r2SCAN meta-GGA predicts that Sc4Ir3Zn [R-3m] has a C_abs/V of a small sphere in water (400–700 nm) of 21 μm²/μm³ and a C_abs/V of a small sphere in water (700–1350 nm) of 3.8 μm²/μm³.
r2SCAN meta-GGA predicts that ThGeO4 [I41/amd] (at 600 K) has a κ_L of 5.5 W m-1 K-1, a lattice thermal conductivity κ_pure of isotopically pure material of 5.5 W m-1 K-1, a κ_ph with boundary scattering for 100 nm grains of 4.0 W m-1 K-1, a lattice heat diffusivity of 2.1 mm²/s, a C_V of 2.65 MJ/(m³ K) and a heat-capacity-weighted mean anharmonic linewidth relative to frequency (%) of 2.9.